{"compound": "melt-quenched amorphous O62.5Al25Hf12.5", "system": "N_i, average over sites", "method": "HSE06", "remark": "this method failed its lab check; a learned potential made the glass", "(0/3−) CTL above the VBM [eV]": 2.96, "(0/3−) CTL below the CBM [eV]": 2.77}
{"compound": "rutile rhodium(IV) oxide", "method": "r2SCAN", "plasma frequency [eV]": 3.16, "root-mean-square Fermi velocity [×10⁵ m/s]": 3.06, "ρ·λ [×10⁻¹⁶ Ω m²]": 16.1, "smallest intraband plasma frequency [eV]": 2.94, "Drude plasma energy (maximum over directions) [eV]": 3.27, "resistivity–mean free path product along the best axis [×10⁻¹⁶ Ω m²]": 15.8}
{"compound": "Pr4Ga2O9", "space_group": "No. 14", "system": "Ga_Pr, crystallographic site 4e at (0.17, 0.62, 0.57), synthesis conditions most favoring the defect", "method": "r2SCAN with HSE06 band edges", "defect formation energy of the +2 charge state for E_F at the valence band edge [eV]": -0.24, "defect formation energy of the 0 charge state for E_F at the valence band edge [eV]": 1.97, "defect formation energy of the -1 charge state for E_F at the valence band edge [eV]": 6.45, "defect formation energy of the -2 charge state for E_F at the valence band edge [eV]": 10.36}
{"compound": "ThSi2-type YSi2", "space_group": "I41/amd", "system": "dilute Sr solute", "method": "r2SCAN", "remark": "it replaces Y; with a chemical potential of -1.93 eV for the replaced atom", "solution energy E_sol (elemental solute reference) [eV]": -1.16}
{"compound": "F-43m GaSb(100) on top of I-42d CuAlTe2(001), coincidence cell 2", "method": "HSE06", "remark": "not checked against measurements", "VBO (GaSb relative to CuAlTe2) [eV]": 0.31, "CBO (GaSb relative to CuAlTe2) [eV]": -1.15}
{"compound": "MgHf3N4", "space_group": "No. 221", "system": "H_i", "method": "PBEsol", "binding energy E_b of one inserted H atom [eV]": -1.63, "ΔV on adding one H atom [Å3]": 3.2, "change in total magnetization of the cell upon insertion of one H atom [μB]": 0.00}
{"compound": "K3YPu2S6", "space_group": "No. 12", "method": "r2SCAN+rVV10", "electric field gradient V_zz at Y [×10²¹ V/m²]": 2.03, "asymmetry parameter η of the Y EFG tensor": 0.04}
{"compound": "wurtzite cadmium(II) telluride", "method": "r2SCAN+rVV10", "heat capacity per unit mass at 300 K [J g⁻¹ K⁻¹]": 0.203}
{"compound": "Mg6Ni (1-20)", "space_group": "No. 2", "system": "non-spin-polarized", "method": "r2SCAN", "work function φ [eV]": 3.82}
{"compound": "BaSn(IO3)6", "space_group": "No. 146", "system": "119Sn Mössbauer spectrum", "method": "r2SCAN", "isomeric shift of Sn referred to CaSnO3 or SnO2 [mm/s]": 0.00, "Sn quadrupole splitting [mm/s]": 0.02, "electric field gradient V_zz at Sn [×10²¹ V/m²]": -0.25, "asymmetry parameter η of the Sn EFG tensor": 0.00}
{"compound": "wulfenite (lead molybdenum oxide)", "measured": "formation enthalpy -1051.9 kJ/mol (wulfenite, 298.15 K)", "method": "B3LYP", "ΔE_f [eV atom⁻¹]": -1.99}
{"compound": "Ca3Zn4Al7", "space_group": "No. 12", "method": "r2SCAN", "spectral position of the reflectivity minimum [nm]": 620, "R_min at the reflectivity dip [%]": 61}
{"compound": "zincblende gallium monoarsenide", "space_group": "No. 216", "system": "C_As–V_Ga complex", "method": "HSE06", "remark": "C_As–v_Ga(0) can rearrange into a lower defect; the host may rearrange around C_As–v_Ga(0); C_As–v_Ga can rearrange into a lower defect; v_Ga can rearrange into a lower defect", "E_bind (C_As⁻ + V_Ga⁰ + h⁺ → (C_As-V_Ga)⁰, > 0 is attractive) [eV]": 0.08}
{"compound": "Cs2Mg(SCN)4·2H2O", "space_group": "No. 15", "method": "r2SCAN+rVV10", "average partial charge on cesium by Bader partitioning [e]": 0.86, "average partial charge on magnesium by Bader partitioning [e]": 1.78, "average partial charge on carbon by Bader partitioning [e]": 0.50, "average partial charge on oxygen by Bader partitioning [e]": -1.26, "average partial charge on nitrogen by Bader partitioning [e]": -1.50, "average partial charge on hydrogen by Bader partitioning [e]": 0.61}
{"compound": "FeNi", "space_group": "No. 187", "method": "r2SCAN", "plasma frequency [eV]": 6.48, "root-mean-square Fermi velocity [×10⁵ m/s]": 5.37, "ρ·λ [×10⁻¹⁶ Ω m²]": 7.62, "smallest intraband plasma frequency [eV]": 5.72, "Drude plasma energy (maximum over directions) [eV]": 6.83, "resistivity–mean free path product along the best axis [×10⁻¹⁶ Ω m²]": 6.68}
{"compound": "FeThF6", "space_group": "I4/mmm", "method": "r2SCAN+U", "energy above hull (E_hull) [meV per atom]": 104, "mass density [g/cm^3]": 4.18, "DFT+SOC formation energy [eV atom⁻¹]": -3.632}